Crystal; Space group; Functional; Result
W/GaAs(110) Schottky junction; -; DFT (r2SCAN); interfacial energy γ 1.90 J/m²
LaIrC; P4₂/mmc, no. 131; DFT (r2SCAN); "real part of the dielectric function at 633 nm -0.85; ε2 at 633 nm 12"
YbGaGe; P6₃/mmc, no. 194; DFT (r2SCAN); "real part of the dielectric function at 633 nm 8.6; ε2 at 633 nm 18"
Ba₂SnTe₂Se₂; P2₁/m, no. 11; r²SCAN+rVV10; compression modulus 29 GPa